Calculations on C1 N1 S2 V4 [No. 164] with DFT (r2SCAN) yield a ρλ product along the least favorable axis of 92.4 ×10⁻¹⁶ Ω m².
With DFT (r2SCAN), we obtain for Cr2 Ir5 Rh1 [No. 38] a ρλ product along the least favorable axis of 8.24 ×10⁻¹⁶ Ω m² and a transport spin polarization of 37 %.
With r2SCAN+rVV10, we obtain for Ac2 Bi4 La1 Th1 [No. 10] a ρλ product along the least favorable axis of 37.2 ×10⁻¹⁶ Ω m².
With DFT (r2SCAN), we obtain for Ru2O5 [C2/c] a ρλ product along the least favorable axis of 812 ×10⁻¹⁶ Ω m².
With DFT (r2SCAN), we obtain for Al4 La3 Pt2 [No. 12] a ρλ product along the least favorable axis of 36.9 ×10⁻¹⁶ Ω m².
With DFT (r2SCAN), we obtain for Ca1 Y5 Zn6 [No. 65] a ρλ product along the least favorable axis of 18.9 ×10⁻¹⁶ Ω m².
Calculations on Ga5 Mg1 Rh2 [No. 71] with DFT (r2SCAN) yield a ρλ product along the least favorable axis of 19.5 ×10⁻¹⁶ Ω m².
Calculations on Cu2 Ti1 Zn1 [No. 123] with DFT (r2SCAN) yield a ρλ product along the least favorable axis of 9.80 ×10⁻¹⁶ Ω m² and a transport spin polarization of 0.0 %.
With DFT (r2SCAN), we obtain for Ca2 Ir1 Si3 [No. 69] a ρλ product along the least favorable axis of 74.5 ×10⁻¹⁶ Ω m².
Calculations on Ge2 Rh4 Si2 Zr3 [No. 71] with DFT (r2SCAN) yield a ρλ product along the least favorable axis of 29.1 ×10⁻¹⁶ Ω m².
Calculations on ScAu6Si2 [P4/mmm] with DFT (r2SCAN) yield a ρλ product along the least favorable axis of 15.0 ×10⁻¹⁶ Ω m².
With DFT (r2SCAN), we obtain for As1 Pd5 [No. 12] a ρλ product along the least favorable axis of 17.3 ×10⁻¹⁶ Ω m².
Calculations on Pt1 Sb1 Y2 [No. 38] with r2SCAN+rVV10 yield a ρλ product along the least favorable axis of 39.7 ×10⁻¹⁶ Ω m².
With DFT (r2SCAN), we obtain for CaPt2Zn9 [I41/amd] a ρλ product along the least favorable axis of 16.8 ×10⁻¹⁶ Ω m².
Calculations on Al2 Ba1 Sr1 [No. 38] with DFT (r2SCAN) yield a ρλ product along the least favorable axis of 52.9 ×10⁻¹⁶ Ω m² and a transport spin polarization of -15 %.
Calculations on V5Te8 [C2/m] with r2SCAN+rVV10 yield a ρλ product along the least favorable axis of 118 ×10⁻¹⁶ Ω m² and a transport spin polarization of -33 %.
With DFT (r2SCAN), we obtain for Al1 Ca2 Zn1 [No. 38] a ρλ product along the least favorable axis of 34.1 ×10⁻¹⁶ Ω m².
Calculations on Ca3 Pd7 Sb4 [No. 12] with DFT (r2SCAN) yield a ρλ product along the least favorable axis of 54.7 ×10⁻¹⁶ Ω m².
With DFT (r2SCAN), we obtain for Mo4 Sc3 [No. 139] a ρλ product along the least favorable axis of 37.8 ×10⁻¹⁶ Ω m².
Calculations on Rh5 Ti6 V1 [No. 65] with DFT (r2SCAN) yield a ρλ product along the least favorable axis of 18.5 ×10⁻¹⁶ Ω m².
With DFT (r2SCAN), we obtain for Au1 Fe1 Pd1 Pt1 [No. 99] a ρλ product along the least favorable axis of 11.7 ×10⁻¹⁶ Ω m² and a transport spin polarization of 48 %.
With DFT (r2SCAN), we obtain for Cu2 Ga3 [No. 15] a ρλ product along the least favorable axis of 12.2 ×10⁻¹⁶ Ω m².
Calculations on Cr2 Mo1 W1 [No. 123] with DFT (r2SCAN) yield a ρλ product along the least favorable axis of 9.99 ×10⁻¹⁶ Ω m² and a transport spin polarization of -21 %.
Calculations on Pd3 Sc2 Sr1 [No. 123] with DFT (r2SCAN) yield a ρλ product along the least favorable axis of 13.9 ×10⁻¹⁶ Ω m².